Computed values

RbAlBP2O8(OH) (P21/c)
functional: r²SCAN
nearest-neighbour H–O distance: 0.96 Å
nearest-neighbour B–O distance: 1.45 Å
nearest-neighbour P–O distance: 1.51 Å
nearest-neighbour Al–O distance: 1.85 Å
nearest-neighbour Rb–O distance: 2.92 Å

CsBaPuCl6 (P-31c)
functional: r2SCAN+rVV10
nearest-neighbour Pu–Cl distance: 2.73 Å
nearest-neighbour Ba–Cl distance: 3.06 Å
nearest-neighbour Cs–Cl distance: 3.42 Å

TaNbPt2Ga2 (Pm)
functional: r²SCAN
nearest-neighbour Pt–Ga distance: 2.60 Å
nearest-neighbour Ta–Pt distance: 2.60 Å
nearest-neighbour Nb–Pt distance: 2.61 Å

CaSnN2 (Pna21)
functional: r²SCAN
nearest-neighbour Sn–N distance: 2.05 Å
nearest-neighbour Ca–N distance: 2.35 Å